DFT results

We ran r2SCAN on Mg8Ag21Be3 (R3m) and found that its net moment m per formula unit is 0.00 Bohr magnetons.
When GdPd$_{2}$Pb (Fm$\bar{3}$m) is calculated with PBE, the total magnetic moment is 0.00 μB per formula unit.
We ran r2SCAN on Rb$_{4}$PbU$_{3}$O$_{12}$ (Im$\bar{3}$m) and found that its magnetic moment is 0.00 μB per formula unit.
We ran r2SCAN on SrCuCrS3 (Cmcm) and found that its net moment m per formula unit is 3.0 Bohr magnetons.
We ran r2SCAN on USn (R$\bar{3}$m) (remark: another spin order may be lower) and found that its magnetic moment per formula unit is 2.35 μB.
When TbSiSe3 (R-3) is calculated with r2SCAN (remark: 4f moments left out), the net magnetic moment is 0.00 μB/formula unit.
We ran r2SCAN on B19 VPt and found that its total spin moment is 0.00 μB per formula unit.
We ran r2SCAN0 on EuCd2P2 (P-3m1) and found that its total magnetic moment is 7.0 μB/formula unit.
We ran AM05 on CrRh$_{2}$S$_{4}$ (Fd$\bar{3}$m) and found that its total moment μ$_{tot}$ is 0.00 μB per formula unit.
When La$_{3}$FeC$_{3}$ (Cmcm) is calculated with r2SCAN (remark: other calculations of this phase find no net moment), the magnetic moment is 1.6 μB per formula unit.
When PtSi$_{3}$ (Im$\bar{3}$) is calculated with r2SCAN, the net moment m per formula unit is 0.00 Bohr magnetons.
We ran PBEsol+SOC on full-Heusler Co$_{2}$FeSi and found that its total magnetic moment is 5.19 μB/formula unit.